Hg7Sn (Fm-3m)
functional: GGA-PBEsol
unit cell volume (32 atoms): 755.8 Å³
volume per atom: 23.62 Å³

cubic perovskite CsCdBr3 (Pm-3m)
functional: r2SCAN+rVV10
unit cell volume: 165.9 Å³
number of formula units Z: 1

trigonal ScHf3Sn2B4 (P3m1, trigonal)
functional: r2SCAN meta-GGA
unit cell volume: 146.7 Å³
number of atoms in the cell: 10

chalcopyrite zinc silicon diphosphide (I-42d, tetragonal)
functional: mBEEF
unit cell volume: 301.9 Å³
number of atoms in the cell: 16

monoclinic Rb2PbCd2Se4 (C2/m, monoclinic)
functional: PET-OMat-S+D3(BJ) (machine-learned potential)
unit cell volume: 553.0 Å³
number of atoms in the cell: 18

tetragonal HfZrPd12In2 (I4/mmm, tetragonal)
functional: HSE06 hybrid DFT
unit cell volume: 510.5 Å³
number of atoms in the cell: 32
volume per atom: 15.95 Å³

rhombohedral BaAl2HfO6 (R-3, rhombohedral)
functional: LC-ωPBE
unit cell volume (hexagonal axes, 30 atoms): 425.5 Å³
volume per atom: 14.18 Å³

tetragonal YLuBiO2 (I4mm, tetragonal)
functional: MACE-MPA-0 (machine-learned potential)
unit cell volume: 198.2 Å³
number of atoms in the cell: 10

monoclinic Sr3Ca5N4F4 (Cm, monoclinic)
functional: r2SCAN meta-GGA
unit cell volume: 539.9 Å³
number of formula units Z: 2

orthorhombic Au6InSn (Cmmm, orthorhombic)
functional: GGA-PBEsol
unit cell volume: 299.9 Å³
number of atoms in the cell: 16

tetragonal Sr2Ir3InSn4 (P-4m2, tetragonal)
functional: r2SCAN meta-GGA
unit cell volume (10 atoms): 234.4 Å³

tetragonal Mn6CuGeN2 (P4/mmm, tetragonal)
functional: r2SCAN meta-GGA
unit cell volume: 125.1 Å³
number of formula units Z: 1
volume per atom: 12.51 Å³

tetragonal Fe5GaC2 (I4/mcm, tetragonal)
functional: GGA-PBE
unit cell volume: 318.1 Å³
number of atoms in the cell: 32

triclinic Fe3VSb2(PO4)6 (P1, triclinic)
functional: r2SCAN+U
unit cell volume: 473.8 Å³
number of formula units Z: 1

Mn2Co4ZnIn (P4/mmm)
functional: r2SCAN meta-GGA
remark: doubtful
unit cell volume (Z = 1): 100.9 Å³

orthorhombic CFN (Pmmn, orthorhombic)
functional: rVV10
remark: doubtful
unit cell volume (6 atoms): 101.2 Å³